When the 4H-SiC–a-GeO2 interface is calculated with r2SCAN with hybrid band edges (remark: a learned potential made the glass; this method failed a lab check: barrier for electrons), the conduction band step from the semiconductor to the insulator is 0.054 eV.
When the MgAu/β-Ga2O3(001) contact is calculated with r2SCAN with HSE06 band edges (remark: this method failed its lab check), the Schottky barrier height for electrons is 0.01 eV and the Schottky barrier height for holes is 4.17 eV.
We ran r2SCAN with HSE06 band edges on the AuSn/Ga2AsP(110) contact (remark: this method failed its lab check) and found that its Schottky barrier height for electrons is 1.23 eV and its Schottky barrier height for holes is 0.57 eV.
We ran r2SCAN+rVV10 with HSE06 band edges on a film of NbGe2(10-10) on CaH2(100) (remark: this method failed a lab check: a barrier's change between two metals on one substrate) and found that its Schottky barrier height for electrons is 1.43 eV and its Schottky barrier height for holes is 2.70 eV.
When a Sb(01-12) contact to 1L HfS2 is calculated with r2SCAN+rVV10 with HSE06 band edges (remark: this method failed a lab check: a barrier's change between two contacts, against spectra), the Schottky barrier height for electrons is 0.239 eV and the Schottky barrier height for holes is 1.81 eV.
When the ZrAl3/AlN(0001) contact is calculated with r2SCAN with HSE06 band edges (remark: this method failed its lab check), the Schottky barrier height for electrons is 2.72 eV and the Schottky barrier height for holes is 2.89 eV.
We ran r2SCAN with HSE06 band edges on BeCu on 6H-SiC(0001) (remark: this method failed its lab check) and found that its Schottky barrier height for electrons is 1.12 eV and its Schottky barrier height for holes is 1.78 eV.
We ran r2SCAN+rVV10 with HSE06 band edges on a film of cubic NbN(100) on Na2S(110) (remark: this method failed a lab check: a barrier's change between two metals on one substrate) and found that its Schottky barrier height for electrons is 0.47 eV and its Schottky barrier height for holes is 3.12 eV.
We ran r2SCAN with HSE06 band edges on Cd on GaP(110) (remark: this method failed a lab check: a barrier's change between two contacts on one III–V crystal; this method failed a lab check: a barrier's change between two nitrides or other such compounds on Si or Ge) and found that its Schottky barrier height for electrons is 1.56 eV and its Schottky barrier height for holes is 0.67 eV.
When a Ta(100) contact to 1L MoSe2 is calculated with r2SCAN+rVV10 with HSE06 band edges (remark: the sheet didn't stay whole; this method failed a lab check: a barrier's change between two contacts, against spectra), the Schottky barrier height for electrons is 0.877 eV and the Schottky barrier height for holes is 0.928 eV.
We ran r2SCAN with HSE06 band edges on the ZrSi/CdSe(000-1) contact (remark: this method failed a lab check: a barrier's change between two contacts on one III–V crystal; this method failed a lab check: a barrier's change between two nitrides or other such compounds on Si or Ge) and found that its Schottky barrier height for electrons is 0.10 eV and its Schottky barrier height for holes is 1.31 eV.
We ran r2SCAN+rVV10 with HSE06 band edges on a film of Hf2Si(101) on SrMg2Sb2(0001) (remark: this method failed a lab check: a barrier's change between two metals on one substrate) and found that its Schottky barrier height for electrons is 0.50 eV and its Schottky barrier height for holes is 0.79 eV.
We ran r2SCAN+rVV10 with HSE06 band edges on Rh(001)/CaF2(111) and found that its Schottky barrier height for electrons is 4.35 eV.
We ran r2SCAN with HSE06 band edges on the TiC/GaN(0001) contact (remark: this method failed its lab check) and found that its Schottky barrier height for electrons is 1.32 eV and its Schottky barrier height for holes is 1.84 eV.
We ran r2SCAN+rVV10 with HSE06 band edges on a film of Cr3C(011) on Cu2HgGeS4(110) (remark: this method failed a lab check: a barrier's change between two metals on one substrate) and found that its Schottky barrier height for electrons is 0.32 eV and its Schottky barrier height for holes is 0.76 eV.
We ran r2SCAN+rVV10 with HSE06 band edges on a film of IrO2(101) on AlInAs2(100) [zincblende (110)] (remark: this method failed a lab check: a barrier's change between two metals on one substrate) and found that its Schottky barrier height for electrons is 0.88 eV and its Schottky barrier height for holes is 0.52 eV.